* AlScLa2S6 (P2_1/c, #14), (001) surface, outermost layer half a plane of La2S2, subsurface 2 S, ScAl, 2 S and La2S2: r2SCAN tensile surface stress averaged over directions 0.5 N/m
* Ag2PO3F (C2/c, #15), (100) surface, outermost layer O (out of OF), subsurface P, O, F (out of OF) and Ag: r2SCAN tensile surface stress averaged over directions -0.3 N/m